Simulation summary

## HoCCl6 [P-1]
r2SCAN+rVV10 results
formation enthalpy: -1.5 eV per atom

## Fr2UF7 [C2/c]
r2SCAN+U results
formation enthalpy: -3.5 eV per atom

## YScMg14 [P4/mmm]
r2SCAN results
formation enthalpy: 0.0 eV per atom

## GePb4C4Sn [I-4]
PBEsol results
formation enthalpy: 1.2 eV per atom

## breathing pyrochlore CuInCr4S8
r2SCAN results
formation enthalpy: -1.0 eV per atom

## CuCd(AsO4)(OH) [Pnma]
r2SCAN results
formation enthalpy: -1.2 eV per atom

## WN [Pnma]
LDA results
formation enthalpy: -0.7 eV per atom
expt.: WN (δ, WC-type, P-6m2): formation enthalpy -24.5 kJ/mol (298 K)

## Ta14V [P42/mnm]
r2SCAN results
formation enthalpy: 0.0 eV per atom